First-principles data

We ran HSE06 on monoclinic MnBPb (No. 11) (remark: another spin order may be lower) and found that its net magnetic moment is 4.17 μB per formula unit. We ran PBEsol+SOC on tetragonal Mn2HgGa (No. 123) (remark: other calculations of this phase find no net moment) and found that its net magnetic moment is 5.59 μB per formula unit. We ran r²SCAN+U on tetragonal NiTaO4 (No. 109) and found that its net magnetic moment is 1.00 μB per formula unit. When NiMoO3F (Cc) is calculated with r²SCAN+U, the net magnetic moment is 0.00 μB per formula unit. We ran PBE on La2Ni4GeP3 (P4mm) and found that its net magnetic moment is 0.00 μB per formula unit. When monoclinic Cs3BiBr6 (No. 14) is calculated with r²SCAN+rVV10, the net magnetic moment is 0.00 μB per formula unit. When trigonal TiBF (No. 164) is calculated with r²SCAN+rVV10, the net magnetic moment is 0.00 μB per formula unit. When monoclinic Dy5S7 (No. 12) is calculated with r²SCAN+rVV10 (remark: 4f moments left out), the net magnetic moment is 0.00 μB per formula unit. When orthorhombic Sr2CaP2 (No. 62) is calculated with r2SCAN, the net magnetic moment is 0.00 μB per formula unit. We ran HSE06 on monoclinic Ni2V4O9 (No. 9) and found that its net magnetic moment is 2.00 μB per formula unit. We ran PBEsol+U on coffinite (USiO4) (remark: other calculations of this phase find no net moment) and found that its net magnetic moment is 2.00 μB per formula unit. We ran PW91 on monoclinic Mn2Cu3 (No. 12) (remark: another spin order may be lower) and found that its net magnetic moment is 6.34 μB per formula unit. We ran r2SCAN on Ni2Ag3 (R-3m) (remark: doubtful; another spin order may be lower) and found that its net magnetic moment is 1.33 μB per formula unit. When vuorelainenite (MnV2O4) is calculated with r2SCAN (remark: the magnetic order is undecided), the net magnetic moment is 3.00 μB per formula unit. We ran PBE on LaReFeSi2 (Imma) and found that its net magnetic moment is 0.21 μB per formula unit. We ran r2SCAN on Gd8Bi2O15 (P-3m1) and found that its net magnetic moment is 0.00 μB per formula unit.